Computed values

Formula  Space group  Theory  Result
Mg2Mn2Ta2O9  P-3c1  PBE+U  total magnetic moment 0.00 μB per formula unit
CaTa2O6 (calcium metatantalate)  #200  r2SCAN meta-GGA  net moment 0.00 μB/formula unit
κ-alumina  -  DFT (PBEsol)  magnetic moment per formula unit 0.00 μB
NaLiCoS2  P3m1  r2SCAN+rVV10  total magnetic moment 0.00 μB per formula unit